Q: What does DFT (r2SCAN) give for ordered Mg0.5Cd0.5S (R3m)?
A: The vibrational free energy (50 K) is 38 meV/atom, the vibrational free energy (100 K) is 35 meV/atom, the vibrational free energy (200 K) is 17 meV/atom, the vibrational free energy (298 K) is -10 meV/atom, the vibrational free energy (600 K) is -134 meV/atom and the vibrational free energy (1000 K) is -358 meV/atom.